DFT results

orthorhombic scandium niobium boride (Sc2NbB5) (Cmcm, #63) was studied in DFT-r2SCAN, where its modulus of rigidity equals 191 GPa and its modulus of elasticity in tension equals 429 GPa.
Within r2SCAN+rVV10, orthorhombic Ba5Mg2Sb5F (Cmcm, #63) is found to have an average volume per atom of 34.1 Å³/atom.